Computed values

At the rVV10 level, a nanosheet of trigonal Hf₃S₂SeTe₃ (P31m, trigonal) (layer count 3) shows a cleaving energy of 0.40 J/m^2.

According to r2SCAN+rVV10, a nanosheet of tetragonal ZrOTe (P4/nmm, tetragonal) (1 ML) has a cleaving energy of 0.36 J/m^2.

At the vdW-DF3-opt1 level, a nanosheet of tetragonal In₂PbF₄ (I4/mmm, tetragonal) (layer count 2) shows a cleaving energy of 0.42 J/m^2.

According to r2SCAN+D3(BJ), a sheet of InSb2Se (R3m) (2 layers) has a cleaving energy of 0.43 J/m^2.

At the rVV10 level, a nanosheet of monoclinic BiTeSe₄ (P2/m, monoclinic) (1 ML) shows a cleaving energy of 0.48 J/m^2.

According to HSE06+D3, a sheet of Ge2PtS2Te2 (C2/m) (1 layer) has a cleaving energy of 0.27 J/m^2.

According to r2SCAN+D3(BJ)-ATM, a nanosheet of triclinic PdSe₆I₂ (P1̄, triclinic) (layer count 2) has a cleaving energy of 0.32 J/m^2.

At the r2SCAN+D3(BJ) level, a nanosheet of monoclinic NbSn₂PtS₈ (P2/m, monoclinic) (1 ML) shows a cleaving energy of 0.33 J/m^2.

At the PET-MAD-S 1.6+D3(BJ) (machine-learned potential) level, a sheet of Sn3S4Se2 (C2/m) (1 layer) shows a cleaving energy of 0.29 J/m^2.

At the r2SCAN+D3(BJ) level, a nanosheet of monoclinic TaSn₂S₆ (C2/m, monoclinic) (layer count 2) shows a cleaving energy of 0.33 J/m^2.

At the rVV10 level, a nanosheet of monoclinic Hf₃SnSe₆Te₂ (Cm, monoclinic) (1 ML) shows a cleaving energy of 0.37 J/m^2.

At the HSE06+D3 level, a sheet of Sn2TeS6 (P-31m) (1 layer) shows a cleaving energy of 0.21 J/m^2.